Calculated properties

DFT (r2SCAN) run on BaAuAl₂Si (I4mm) finished: cell volume V = 218.1 Å³, number of atoms in the cell = 10, volume per atom = 21.81 Å³
PET-OMat-S (machine-learned potential) run on GaAl₂Bi₃ (P3m1) finished: cell volume V = 404.9 Å³, number of formula units Z = 2, volume per atom = 33.74 Å³
DFT-PBEsol run on KRbLaBiSe4 (P2/m) finished: cell volume V (8 atoms) = 252.0 Å³, volume per atom = 31.50 Å³
DFT (r2SCAN) run on Ca₂MnCuZn₂Si₂ (Pmmn) finished: cell volume V = 300.6 Å³, number of atoms in the cell = 16
DFT (r2SCAN) run on In₅AlAs₄P₂ (Pmm2) finished: cell volume V (12 atoms) = 317.9 Å³
r2SCAN+rVV10+SOC run on Ga₂AlB₂N₅ (R3m) finished: cell volume V (hexagonal axes, Z = 3) = 268.3 Å³, volume per atom = 8.943 Å³
MACE-MPA-0 (machine-learned potential) run on Ag7Al (Fmmm) finished: cell volume V (32 atoms) = 564.5 Å³
DFT (LDA) run on As₄SeS (P3m1) finished: cell volume V = 240.2 Å³, number of formula units Z = 2
DFT (r2SCAN) run on CaAg₁₁Al (C2/m) finished: cell volume V = 485.2 Å³, number of atoms in the cell = 26
DFT (r2SCAN) run on Sc9In3O2 (P-3m1) finished: cell volume V = 268.0 Å³, number of formula units Z = 1, volume per atom = 19.14 Å³
MEAM (force field) run on Pd₃Fe (Fm3̄m) finished: cell volume V (Z = 4) = 217.1 Å³, volume per atom = 13.57 Å³
PET-MAD-S 1.6 (machine-learned potential) run on In2GaP3 (Imm2) finished: cell volume V = 285.3 Å³, number of formula units Z = 2
r2SCAN+rVV10 run on NbSe₂I₂ (C2/m) finished: cell volume V = 605.4 Å³, number of formula units Z = 4
DFT-PBE run on Nb₂CN (P4/mmm) finished: cell volume V (Z = 1) = 44.10 Å³, volume per atom = 11.02 Å³
DFT (r2SCAN) run on Ta₂Ni₃S₈ (Pbam) finished: cell volume V (26 atoms) = 491.7 Å³
DFT-PBEsol run on Li2O (Fm-3m) finished: cell volume V (12 atoms) = 99.55 Å³
PET-MAD-S 1.6 (machine-learned potential) run on InGeSb (Cm) finished: cell volume V (12 atoms) = 300.1 Å³
r2SCAN+rVV10 run on Al₂B (P3̄m1) finished: cell volume V = 74.94 Å³, number of atoms in the cell = 6, volume per atom = 12.49 Å³
r2SCAN+rVV10 run on SrIBr (strontium bromide iodide) (Pnma) finished: cell volume V (12 atoms) = 396.5 Å³, volume per atom = 33.04 Å³
DFT-PBEsol run on Fe₂Co₄NiPd₃ (P1) finished: cell volume V = 119.7 Å³, number of atoms in the cell = 10
DFT-PBE run on SiO₂ (silica) (P6₁) finished: cell volume V (18 atoms) = 309.8 Å³
DFT (r2SCAN) run on B-type lutetium oxide finished: cell volume V = 385.5 Å³, number of formula units Z = 6, volume per atom = 12.85 Å³
DFT (r2SCAN) run on Mg₃WO₆ (R3) finished: cell volume V (hexagonal axes) = 314.4 Å³, number of formula units Z = 3
DFT-PBEsol run on MoNiAu₂ (P4mm) finished: cell volume V = 59.25 Å³, number of atoms in the cell = 4
PET-OMat-S (machine-learned potential) run on Hf₈Co₄Sn₃Sb (Cm) finished: cell volume V (32 atoms) = 626.9 Å³
DFT (LDA) run on Cs₂K₃NaH₄Br₂ (Amm2) finished: cell volume V = 691.4 Å³, number of atoms in the cell = 24
EAM (force field) run on Pd₃Pt₅ (Amm2) finished: cell volume V = 239.4 Å³, number of formula units Z = 2
DFT (r2SCAN) run on Ho₃O₄I (Cmcm) finished: cell volume V = 559.0 Å³, number of formula units Z = 4
r2SCAN+rVV10 run on Ba2AgF7 (P-1) finished: cell volume V = 158.9 Å³, number of atoms in the cell = 10
PET-OMat-S (machine-learned potential) run on PtCo₃V₂Si₂ (Pm) finished: cell volume V (8 atoms) = 99.93 Å³
r2SCANh run on MgGa2O4 (P21/c) finished: cell volume V = 664.2 Å³, number of formula units Z = 8
PET-MAD-S 1.6+D3(BJ) (machine-learned potential) run on ordered MoS₁.₂₅Te₀.₇₅ (Pm) finished: cell volume V (12 atoms) = 247.9 Å³